DFT results

Q: What does derived from AMSET without the carriers' screening of phonons (r²SCAN's bands fitted to HSE06's, with spin-orbit coupling), and from the phonons' Boltzmann equation (r²SCAN) give for SnS2 (Fd-3m)?
A: The maximum p-type thermoelectric figure of merit at 900 K (κL scaled from 300 K) is 0.6.

Q: What does derived from AMSET without the carriers' screening of phonons (r²SCAN's bands fitted to HSE06's, with spin-orbit coupling), and from the phonons' Boltzmann equation (r²SCAN+rVV10) give for SnP₂Se₆ (R3, #146)?
A: The maximum p-type thermoelectric figure of merit at 900 K (κL scaled from 300 K) is 0.677.